Calculated properties

Compound	Symmetry	Theory	Result
Fe7Ru	Fm-3m	DFT-HSE06	cell volume V 419.6 Å³; number of atoms in the cell 32
SbPO4 (antimony phosphate)	Cmcm	DFT-HSE06	unit cell volume 335.8 Å³; number of atoms in the cell 24
Ba2AlTaO6 (barium aluminum tantalate)	Fm-3m	DFT-r2SCAN	unit cell volume 507.2 Å³; number of atoms in the cell 40; volume per atom 12.68 Å³
Au2SbTe	P-6m2	DFT-r2SCAN	unit cell volume 97.33 Å³; number of formula units Z 1
Mo3ReS5Te3	Pm	DFT (LDA)	unit cell volume (12 atoms) 235.9 Å³; volume per atom 19.66 Å³
Ti2BN	Cmcm	BEEF-vdW	cell volume V (Z = 4) 163.2 Å³
TaNbZn6	P4/mmm	DFT-HSE06	unit cell volume 120.6 Å³; number of atoms in the cell 8
K24Bi7AuCl48	P-1	HSEsol	volume of the conventional unit cell (Z = 1) 2514 Å³; volume per atom 31.42 Å³
V2WSi6	C222	DFT-HSE06	cell volume V 228.9 Å³; number of atoms in the cell 18
cubic perovskite SrIrO3	Pm-3m	DFT-r2SCAN	unit cell volume (5 atoms) 62.10 Å³
CePt2AlSi	P4/nmm	DFT-r2SCAN	cell volume 183.9 Å³; number of atoms in the cell 10
Y2CuIn	Fm-3m	DFT-PBEsol	unit-cell volume 372.5 Å³; number of formula units Z 4; volume per atom 23.28 Å³